Simulation summary

- MgNi2-type Zn2Ta: r²SCAN total magnetic moment 0.00 μB/formula unit
- Cs2Mn4Sb3H [Amm2]: r²SCAN+rVV10 total magnetic moment 0.00 μB/formula unit
- MgTh2C2Cl2 [#166]: r²SCAN+rVV10 total magnetic moment 0.00 μB/formula unit
- Ag2AuInBi2 [Cmcm]: r²SCAN+rVV10 total magnetic moment 0.00 μB/formula unit